Calculated properties

CuMg₃₀ZnO₃₂ (#123)
functional: r2SCAN+U
other spins edge below the valence band top: 0.33 eV
other spins edge above the conduction band bottom: 2.71 eV

LiCu₂BP₂O₈(OH)₂ (#15)
functional: r2SCAN+U
other spins edge below the valence band top: 0.02 eV
other spins edge above the conduction band bottom: 3.13 eV